Calculated properties

Ta2CoB2 (Immm) | r2SCAN meta-GGA | formation energy per atom: -0.69 eV/atom
BaMn2Sb2 (I4/mmm, No. 139) | DFT (PBE) | formation energy per atom: -0.40 eV/atom
TlLuF4 (Pmc21, No. 26) | optB86b-vdW | formation energy per atom: -3.33 eV/atom
LiFe2P2 (P4mm, No. 99) | r2SCAN meta-GGA | formation energy per atom: -0.38 eV/atom
Fe2IrSi (R-3m, No. 166) | r2SCAN meta-GGA | formation energy per atom: -0.37 eV/atom
BaCrReO6 (P312, No. 149) | r²SCAN+U | formation energy per atom: -2.40 eV/atom
CdGa2S4 (Ama2, No. 40) | PET-MAD-S 1.6 (machine-learned potential) | formation energy per atom: -0.82 eV/atom
KLiSi2O5 (P21, No. 4) | r2SCAN meta-GGA | formation energy per atom: -2.80 eV/atom
MgHfO3 (R-3) | DFT (PBE) | formation energy per atom: -3.11 eV/atom
V2CoB6 (R-3m, No. 166) | DFT (PBE) | formation energy per atom: -0.45 eV/atom
AgMo (Cmme) | DFT (PBEsol) | formation energy per atom: 0.25 eV/atom
Cs2PoSeS (Imm2, No. 44) | DFT (PBEsol) | formation energy per atom: -0.87 eV/atom
CsPbCl3 (Fddd, No. 70) | r²SCAN+rVV10 | formation energy per atom: -1.74 eV/atom
Ag2MnO2 (C2/m, No. 12) | HSE06 hybrid DFT | formation energy per atom: -0.98 eV/atom
Na2Ti5O11 (C2/m) | DFT (PBEsol) | formation energy per atom: -2.93 eV/atom
SrMn2O4 (P2/c, No. 13) | r²SCAN+U+rVV10 | formation energy per atom: -2.38 eV/atom
In2Al3P4As (R3m, No. 160) | LAK (remark: doubtful: it includes the strain energy of another functional's geometry) | formation energy per atom: -0.58 eV/atom
BaAg2Zn (R-3m, No. 166) | r2SCAN meta-GGA | formation energy per atom: -0.22 eV/atom
LaScS3 (Cmcm, No. 63) | r2SCAN meta-GGA | formation energy per atom: -2.38 eV/atom
Cs2LiInBi2 (Ibam, No. 72) | r²SCAN+rVV10 | formation energy per atom: -0.58 eV/atom
PrPd3O4 (Pm-3n, No. 223) | DFT (PBE) | formation energy per atom: -1.29 eV/atom
MgIn2Se4 (R-3m, No. 166) | HSE06 hybrid DFT | formation energy per atom: -0.89 eV/atom
Mg4RhAu3 (Im-3m) | DFT (PBEsol) | formation energy per atom: -0.56 eV/atom
Fe2Ga2S5 (R-3m) | r²SCAN+rVV10 | formation energy per atom: -0.64 eV/atom